Calculated properties

compound  theory  result
Fm-3m Ir(110) on P213 RuSi(110)  r2SCAN+rVV10  shortest distance across 2.42 Å; interface dipole -0.18 eV
Cmcm Y3Ge4(001) on Fm-3m KF(100)  r2SCAN+rVV10  shortest distance across 2.24 Å; interface dipole 3.11 eV
Pna21 CdP2(100) on P-43m Cu3VS4(100)  r2SCAN+rVV10  shortest distance across 2.17 Å
NbSb₂ (001) [C2/m]/SrBi₂Ta₂O₉ (100) [Cmc2₁]  r2SCAN+rVV10  shortest distance across 1.80 Å; interface dipole -1.63 eV